Computed values

We ran r2SCAN meta-GGA on GaB2N2P in I-4m2, No. 119 and found that its average volume per atom is 9.6 Å³/atom. When PbSiGe2 in P-4m2 is calculated with DFT (PBEsol), the average volume per atom is 25.9 Å³/atom. When Ni2CuZn in P4/mmm, No. 123 is calculated with r2SCAN meta-GGA, the average volume per atom is 11.2 Å³/atom. We ran r2SCAN meta-GGA on Sc2Pt5In4 in P-3m1, No. 164 and found that its average volume per atom is 18.7 Å³/atom.